DFT results

Tl<sub>3</sub>Cr<sub>2</sub>Cl<sub>9</sub> (space group P6<sub>3</sub>/mmc, no. 194); r2SCAN+U+rVV10; VB1–VB2 splitting in the spin channel of the VBM 0.00 eV
Hf<sub>4</sub>ZnSnO<sub>2</sub> (space group P-6m2, no. 187); r²SCAN (remark: doubtful: it relaxed to a cell whose proportions differ from the given one's by over 8%); formation energy -1.25 eV per atom
Cs<sub>4</sub>In<sub>3</sub>PuBr<sub>12</sub> (space group Im-3m, no. 229); r2SCAN+U; In quadrupolar coupling constant C<sub>Q</sub> (absolute value) 123 MHz; maximum indium nuclear quadrupole resonance (NQR) frequency 20.4 MHz
Ca<sub>2</sub>SnO<sub>4</sub> (space group Pbam, no. 55), native tin interstitial (Sn<sub>i</sub>); r2SCAN with HSE06 band edges (remark: further charges may be stable); (0/+) CTL above the VBM 3.37 eV; (0/+) CTL below the CBM 1.13 eV
AgZn<sub>3</sub> (space group Pmmn, no. 59); r²SCAN; electronic density of states at the Fermi level N(E<sub>F</sub>) 0.21 per eV per atom
Li<sub>6</sub>S<sub>2</sub>Se (space group I4/mmm, no. 139), -0.75% (001) biaxial strain; optB88-vdW; mean atomic volume 16.0 Å³/atom
Ba7Ta3O15 (space group P1); r²SCAN; E<sub>VBM</sub> − E<sub>VBM</sub>(opposite spin) 0.01 eV; width of the fully spin-polarized energy window above the CBM 3.59 eV
RhGa<sub>2</sub>Ge (space group Cmcm, no. 63); r²SCAN; bare intraband plasma frequency ħω_p 3.82 eV; smallest principal Drude plasma energy ħω_p 2.86 eV; lowest-energy plasmon 16.92 eV; −Re(ε)/Im(ε) at a wavelength of 633 nm 0.05; solar absorptivity of the opaque material 41 %; visible light transmittance of a 10 nm film 17 %
CrFe2AuN (space group P4/mmm); LAK; N(E) within ~0.2 eV of E<sub>F</sub> 0.688 states/eV per atom; spin polarization P close to the Fermi level -54.19 %; highest spin moment of any atom 3.327 μ_B
Ba<sub>7</sub>Ga<sub>4</sub>Sb<sub>9</sub>(001) (space group Pmmn, no. 59), terminated by Sb over Ba, Ba<sub>2</sub>Sb<sub>4</sub>, 2 Ga and 2 Ga; r2SCAN+rVV10; outward relaxation of surface Sb atoms relative to the slab center -0.38 Å
La<sub>3</sub>Y<sub>3</sub>ScSe<sub>8</sub> (space group R-3m, no. 166), neutral lanthanum vacancy defect (Vac<sub>La</sub>), 30-atom supercell, referenced to the pure elements; r2SCAN+SOC (remark: doubtful: it includes the strain energy of another functional's geometry); formation energy E<sub>f</sub> 1.68 eV
Ba3CeFe2O8 (space group P-3m1); HSE; maximum absolute local magnetic moment on Fe (atomic-sphere integration) 3.67 μ_B; maximum absolute local magnetic moment on O (atomic-sphere integration) 0.25 μ_B